Simulation summary

r²SCAN+rVV10 run on nitromagnesite (Mg(NO3)2·6H2O) finished: bulk over shear modulus = 2.86, longitudinal sound speed = 4.45 km/s, transverse sound speed = 2.17 km/s, mean sound speed = 2.44 km/s, Debye temperature = 350 K, minimum lattice thermal conductivity = 1.1 W/(m K)
r2SCAN meta-GGA run on Ga4Nb5 (space group P6_3/mcm) (remark: metallic, and in good metals electrons carry most of the heat) finished: bulk over shear modulus = 1.71, longitudinal sound speed = 6.07 km/s, transverse sound speed = 3.48 km/s, mean sound speed = 3.87 km/s, Debye temperature = 452 K, minimum lattice thermal conductivity = 1.1 W/(m K)
r2SCAN meta-GGA run on Au2CuZn (space group P4/mmm) (remark: metallic, and in good metals electrons carry most of the heat) finished: bulk over shear modulus = 5.41, longitudinal sound speed = 3.56 km/s, transverse sound speed = 1.37 km/s, mean sound speed = 1.56 km/s, Debye temperature = 188 K, minimum lattice thermal conductivity = 0.58 W/(m K)
r2SCAN meta-GGA run on Al2CrFe2Mn2W (space group P-4m2) (remark: metallic, and in good metals electrons carry most of the heat) finished: bulk over shear modulus = 2.07, longitudinal sound speed = 5.08 km/s, transverse sound speed = 2.75 km/s, mean sound speed = 3.07 km/s, Debye temperature = 383 K, minimum lattice thermal conductivity = 1.0 W/(m K)
r2SCAN meta-GGA run on RhZr5 (space group C2/m) (remark: metallic, and in good metals electrons carry most of the heat) finished: bulk over shear modulus = 2.41, longitudinal sound speed = 4.67 km/s, transverse sound speed = 2.41 km/s, mean sound speed = 2.70 km/s, Debye temperature = 291 K, minimum lattice thermal conductivity = 0.69 W/(m K)
r2SCAN meta-GGA run on Pt4Si3Sr2 (space group I-4m2) (remark: metallic, and in good metals electrons carry most of the heat) finished: bulk over shear modulus = 3.02, longitudinal sound speed = 4.15 km/s, transverse sound speed = 1.99 km/s, mean sound speed = 2.24 km/s, Debye temperature = 248 K, minimum lattice thermal conductivity = 0.62 W/(m K)
r²SCAN+U run on H2NaO8P2V (space group C2/c) finished: bulk over shear modulus = 2.16, longitudinal sound speed = 6.18 km/s, transverse sound speed = 3.31 km/s, mean sound speed = 3.70 km/s, Debye temperature = 491 K, minimum lattice thermal conductivity = 1.4 W/(m K)
r2SCAN meta-GGA run on CoGa4Rh2Y (space group R-3m) (remark: metallic, and in good metals electrons carry most of the heat) finished: bulk over shear modulus = 2.23, longitudinal sound speed = 4.86 km/s, transverse sound speed = 2.58 km/s, mean sound speed = 2.88 km/s, Debye temperature = 341 K, minimum lattice thermal conductivity = 0.88 W/(m K)